Computed values

Crystal; Symmetry; Case; Functional; Remark; Result
Bi3Pd12Te; P4/mmm, no. 123; -; r2SCAN; -; "optical dielectric constant (real part, 633 nm) -6.3; ε_2 at 633 nm 36"
VScN2; P6_3/mmc, no. 194; -; r2SCAN; -; "B/G 1.38; longitudinal elastic wave velocity (v_l) 10.0 km s⁻¹; transverse acoustic velocity 6.09 km s⁻¹; Debye velocity 6.73 km s⁻¹; Debye temp. 940 K; minimum lattice thermal conductivity κ_min 2.7 W m-1 K-1"
Ga2InLa; P4/mmm, no. 123; -; r2SCAN; -; bulk resistivity times mean free path along the axis where the product is largest 14.6 ×10⁻¹⁶ Ω m²
ThV2Si2C; P4/mmm; -; r2SCAN; -; "orbital-resolved DOS at E_F for Th 6d (eV⁻¹ per Th atom) 0.39; orbital-resolved DOS at E_F for Th 5f (eV⁻¹ per Th atom) 0.27; orbital-resolved DOS at E_F for V 3d (eV⁻¹ per V atom) 1.07; orbital-resolved DOS at E_F for Si 3p (eV⁻¹ per Si atom) 0.099; orbital-resolved DOS at E_F for C 2p (eV⁻¹ per C atom) 0.11"
ScHSSe; Cmc2_1, no. 36; ε_biax = +3% in the (010) plane, all other strains zero; r2SCAN+rVV10; doubtful; m_h* (harmonic average over directions) 0.568 m_0
Ag7Al; I4/mmm; -; r2SCAN; -; cell volume per atom 17 Å^3/atom
M-neodymium niobate; -; -; r2SCAN; -; "niobium electric field gradient (V_zz) -10.4 ×10²¹ V/m²; EFG asymmetry parameter η at the Nb site 0.35; modulus of the niobium nuclear quadrupole coupling e²Qq/h 80.4 MHz; highest pure quadrupole resonance frequency of niobium 13.3 MHz"
Sc2CdSe4; Fd-3m, no. 227; -; HSE06; -; theoretical E_g 1.4 eV
ordered Cd0.5Zn0.5SnAs2; I-4, no. 82; conduction-band electrons; r2SCAN+SOC; The undoped crystal's own electrons and holes change the coefficient by 10 μV/K or more up to 10¹⁸ per cm³ at 600 K and up to 10¹⁸ at 900 K, and the second set's often at heavier doping and lower temperature too. Those values hang on the gap, and on giving electrons and holes the same relaxation time. r2SCAN usually makes a gap too narrow. HSE06 gives these bands a gap of 0.45 eV; "Seebeck coefficient S at T = 600 K and doping concentration 1e+18 cm⁻³ -99 μV/K; Seebeck coefficient S at T = 600 K and doping concentration 1e+19 cm⁻³ -70 μV/K"
MoSi2(001)/InGaSb2(001) [zincblende (100)] interface; -; -; r2SCAN+rVV10; this method failed a lab check: work of separation; separation work 1.42 J/m2
Fe5CaSi3; Cmcm, no. 63; -; r2SCAN; -; "plasma frequency ω_p 2.82 eV; rms band velocity at the Fermi level 3.03 ×10⁵ m/s; λ × ρ_0 21.3 ×10⁻¹⁶ Ω m²; smallest principal plasma frequency 2.44 eV; largest principal plasma frequency 3.26 eV; ρ × λ (best axis) 15.9 ×10⁻¹⁶ Ω m²"
TaPa3Na4N8; R-3m, no. 166; -; r2SCAN shifted to the HSE06 gap+SOC; -; "theoretical absorption onset energy minus bandgap 0.75 eV; energy at which direct absorption first reaches 10 per micrometre 3.40 eV; direct absorption coefficient at 589 nm 0.00 per μm; limiting efficiency of a 0.5-micrometre-thick solar cell based on the direct absorption spectrum 3.5 %"